Computed values

Crystal, Space group, Functional, Result
cubic WHfEuLiO6, "F-43m, no. 216", SevenNet-0 (machine-learned potential), unit cell volume (40 atoms) 531.7 Å³
rhombohedral Ga3In2P5, "R3m, no. 160", LDA, cell volume V (hexagonal axes) 652.5 Å³; number of formula units Z 3; volume per atom 21.75 Å³
Cd3HgTe4, R3m, PET-OMAD-S (machine-learned potential), volume of the conventional unit cell (hexagonal axes) 824.6 Å³; number of atoms in the cell 24
orthorhombic PdBa3O4, "Pmmm, no. 47", r²SCAN, unit-cell volume (Z = 1) 147.8 Å³
trigonal Zn2Pb2S3Te, "P3m1, no. 156", GGA-PBEsol, unit cell volume 218.4 Å³; number of formula units Z 1; volume per atom 27.30 Å³
monoclinic RuCoSi2, "P21, no. 4", r²SCAN, unit cell volume (8 atoms) 96.08 Å³
Y2ScRh3, P4/mmm, PET-MAD-S 1.6 (machine-learned potential), unit-cell volume (Z = 1) 112.5 Å³
cubic SrBa, "Pm-3m, no. 221", HSE, conventional cell volume 123.9 Å³; number of atoms in the cell 2
Sn3Si2GeO12, P1, SevenNet-0 (machine-learned potential), volume of the unit cell 290.3 Å³; number of formula units Z 1
monoclinic W3NbSe2S6, "Pm, no. 6", rev-vdW-DF2, volume of the conventional unit cell 229.6 Å³; number of formula units Z 1
Rb2La2PuO6, C2/m, r²SCAN+U, volume of the unit cell (22 atoms) 459.8 Å³
tetragonal HgAg2SiSe4, "I-42m, no. 121", HSE, conventional cell volume (16 atoms) 416.5 Å³
HfTaW2O8, P-1, optB88-vdW, volume of the conventional unit cell 142.3 Å³; number of atoms in the cell 12; volume per atom 11.86 Å³
La2Pt2SbAs, C2/m, r²SCAN, cell volume (24 atoms) 577.1 Å³; volume per atom 24.05 Å³
CsCl-type IrGa, Pm-3m, LDA, unit-cell volume (2 atoms) 27.06 Å³
orthorhombic V2Mg3O8, "Cmce, no. 64", r²SCAN+U, unit cell volume 572.5 Å³; number of atoms in the cell 52